crystal, symmetry, case, functional, remark, result, experimental value
NaZnAlN₂, P2₁/m, -, r2SCANh, -, computed minimum direct energy gap 2.23 eV; density ρ 4.02 g cm⁻³; ΔE vs. competing phases 11 meV atom⁻¹, -
rock-salt HfN, Fm-3m, -, PBE, -, density ρ 13.60 g cm⁻³; cohesive energy 7.50 eV/atom; density of states at the Fermi level 0.31 per eV per atom, "density 14 g/cm³, cohesive energy 8.03 eV per atom (NaCl type)"
TiPBr, P3m1, "Ge substitutional on P, 1 in 9", LDA, "doubtful: the moment doesn't fit the electron count, so bands are partly filled on this k-mesh", total spin magnetic moment of the cell 0.851 Bohr magnetons; maximum local spin moment 0.121 Bohr magnetons, -
LaLuZn4, F-43m, -, r2SCAN, -, density ρ 8.24 g cm⁻³; ΔE vs. competing phases 79 meV atom⁻¹; cohesive energy 2.69 eV/atom; density of states at the Fermi level 0.51 per eV per atom, -
InGa₂Se₃, Cm, -, r2SCAN, -, net magnetization 0.00 μB/atom, -
TaZr₂C₂N, P3m1, -, r2SCAN, -, computed energy gap 0.00 eV, -
Fe₇O₁₂, P1̄, -, r2SCAN+U, -, density ρ 4.84 g cm⁻³, -
LiYSe₂, R3̄m, -, r2SCAN, -, density ρ 4.54 g cm⁻³; ΔE vs. competing phases -48 meV atom⁻¹; cohesive energy 4.65 eV/atom, -
CdGeN₂ (cadmium germanium nitride), R3̄m, -, PBE+D3(BJ), without LO-TO splitting, highest optical phonon frequency at Γ 594 cm^-1, -
YHBr, R3̄m, "wavelength: 633, thickness: 10", PBE, -, reflectance (633 nm) 30 %; plasmonic FOM (−Re ε/Im ε) at 633 nm 0.00; L* 61; colour coordinate a* 8; b* (yellowness/blueness) -19; chroma C* 21, -
β-hafnium oxyphosphate, -, -, r2SCAN, without LO-TO splitting, highest optical phonon frequency at Γ 1301 cm^-1, -
TiAu₄, I4/m, -, r2SCAN, -, maximum atomic magnetic moment μ_max 0.10 Bohr magnetons; Fermi-level spin polarization magnitude 45 %, -
MgMnSi₂O₆, C2/c, -, r2SCAN+U, -, density ρ 3.36 g cm⁻³, "MgMnSi2O6 (kanoite, P21/c): density 3.66 g/cm³"
delafossite LaCuO2, R-3m, -, HSE06, -, net magnetization 0.00 μB/atom, -
D019 Fe₃Sn, P6₃/mmc, -, r2SCAN, -, Fermi velocity (RMS average) 5.16 10⁵ m/s; difference in squared plasma frequency (majority spin minus minority spin) 20.1 eV², -
RbCuH₂, C2/c, -, r2SCAN, -, density ρ 3.60 g cm⁻³; cohesive energy 2.52 eV/atom, -
Li₂PtH₃, Immm, -, r2SCAN, -, average volume per atom 9.2 Å³/atom, -
YSbSe, I4/mmm, -, PBEsol, -, formation energy per atom -1.37 eV/atom, -
AgFe(CO3)2, R-3, -, r2SCAN, -, average volume per atom 10.8 Å³/atom, -
Mg₄S₂SeTe, P3m1, -1.5% biaxial strain in the (0001) plane, PBE, doubtful, ε(0) 7.4, -
ZnGa₅Se₆, P3̄m1, -, "r2SCAN+D4, averaged at 300 K", -, ⟨mh*⟩ 0.69 m0, -
Zr₂HgN, P6₃/mmc, -, "phonons alone in r2SCAN, at 300 K", -, electron mean free path λ at 300 K (r2SCAN) 8.2 nm, -
SrBi₂O₆, P3̄1m, -, r2SCAN, -, G-modulus 38 GPa; E 98 GPa, -
Ba₂Zn₃As₂O₂, I4/mmm, -, PBE, -, computed min. direct gap 0.377 eV, -